Computed values

We ran r²SCAN on Sn2Si5C in Cmm2 and found that its unit cell volume is 326.4 Å³ and its number of formula units Z is 2.
We ran PBE on sodium nickel zirconium fluoride (NaNiZr₂F₁₁) in C2/m, monoclinic and found that its unit cell volume is 437.1 Å³ and its number of atoms in the cell is 30.